Computed values

Bi2O2(SO4) [C2/c] (gap: G0W0) was studied in the Bethe-Salpeter equation (on r2SCAN's bands), where its BSE-calculated electron–hole binding energy of the lowest-lying spin-singlet exciton equals 0.307 eV, its energy separation from S_1 to the first bright excitonic state equals 0.000 meV, its E(first non-dark singlet) − E(S_1) equals 0.000 meV, its total oscillator strength density of the lowest-lying bright exciton equals 0.44 per nm³ and its oscillator strength of the first bright exciton along its strongest polarization direction equals 1.3 per nm³.
CuAl3P2Se2 [P-4m2] was studied in the Bethe-Salpeter equation (on r2SCAN's bands), where its BSE-calculated electron–hole binding energy of the lowest-lying spin-singlet exciton equals 0.139 eV, its E(S_1) − E(T_1) equals 2.8 meV and its E(first non-dark singlet) − E(S_1) equals 139 meV.
Ba(BF4)2 [C2/m] was studied in the Bethe-Salpeter equation (on r2SCAN's bands), where its BSE-calculated electron–hole binding energy of the lowest-lying spin-singlet exciton equals 1.946 eV, its E(first non-dark singlet) − E(S_1) equals 124 meV and its energy separation from S_1 to the first bright excitonic state equals 124 meV.
Within the Bethe-Salpeter equation (on r2SCAN's bands), Ca4Al2Si2O11 [R-3c] is found to have a BSE-calculated electron–hole binding energy of the lowest-lying spin-singlet exciton of 0.510 eV, an energy separation from S_1 to the first bright excitonic state of 0.000 meV and an E(first non-dark singlet) − E(S_1) of 0.000 meV.
SiO(SeO3) [Pnma] (gap: G0W0) was studied in the Bethe-Salpeter equation (on r2SCAN's bands), where its BSE-calculated electron–hole binding energy of the lowest-lying spin-singlet exciton equals 2.187 eV, its energy separation from S_1 to the first bright excitonic state equals 81 meV, its E(first non-dark singlet) − E(S_1) equals 81 meV, its total oscillator strength density of the lowest-lying bright exciton equals 0.76 per nm³, its oscillator strength of the first bright exciton along its strongest polarization direction equals 2.3 per nm³ and its E(S_1) − E(T_1) equals 774.4 meV.